Simulation summary

With r2SCAN meta-GGA, we obtain for LuFeGe2 (space group Cmcm) (-1.5% biaxial strain in the (001) plane) a longest Lu–neighbour distance in the first coordination sphere of 3.485 Å and a strain perpendicular to the (001) plane of 2.266 %.